Simulation summary

According to HSE06 hybrid DFT, Zn7Mo6O24 (zinc molybdenum oxide) [P-1, no. 2] has a calculated smallest direct band-gap energy Eg,dir of 1.77 eV.